Computed values

Formula  Symmetry  Case  Theory  Result
rhombohedral TlLaSeS  R3m  -  r²SCAN+rVV10 shifted to the HSE06 gap  long-wavelength index of refraction 2.63; high-frequency dielectric constant ε∞ 6.92; index of refraction n for 589 nm light 2.86; long-wavelength refractive-index anisotropy 0.005; optical anisotropy Δn (589 nm) 0.007; direct absorption onset at α = 1 μm⁻¹ 2.98 eV
tetragonal Sc6C2Sb3  I4/mmm  -  r2SCAN meta-GGA  ρλ product along the least favorable axis 215 ×10⁻¹⁶ Ω m²
tetragonal NiCu5Ga2  P4/mmm  -  r2SCAN meta-GGA  CIELAB lightness L* 84; colour parameter a* 6; b* 8; chroma C* 9
monoclinic IrSiS  P21/c  -  r²SCAN+rVV10  average volume per atom 15.8 Å3/atom
monoclinic MgPSe2S  C2/m  at 300 K  r²SCAN+rVV10  median MFP of heat-carrying phonons 68 nm; median group velocity of heat-carrying phonons 2.8 km/s; median lifetime of heat-carrying phonons 21 ps
tetragonal CsAgF3  I4/mcm  (110) face, half a layer of Cs termination above F  r2SCAN meta-GGA  vertical relaxation of surface cesium (negative towards the centre of the slab) -0.18 Å
trigonal BaMgAsH  P3m1  -  r2SCAN meta-GGA  calculated bandgap energy 2.22 eV
monoclinic SnHgZn3S3Te2  Cm  -  HSE06 hybrid DFT  calculated bandgap energy 1.65 eV
triclinic C10H10FeN4O10  P-1  -  r²SCAN+rVV10  EFG tensor eigenvalue Vzz for Fe 18.0 ×10²¹ V/m²; electric field gradient asymmetry η at the iron nucleus 0.36
tetragonal MgCdZn2S4  I-42m  -  r2SCAN meta-GGA  net spin moment 0.00 μB/atom
trigonal Ca3Cd2Cu2As4  P-3m1  -2.25% biaxial strain in the (11-20) plane, other dimensions held  PET-MAD-S 1.6+D3(BJ) (machine-learned potential)  frequency of the lowest Γ-point optical mode (negative values denote imaginary frequencies) 51.81 cm⁻¹
orthorhombic TaNiB  Cmcm  -  r²SCAN+rVV10  E_f -0.65 eV atom⁻¹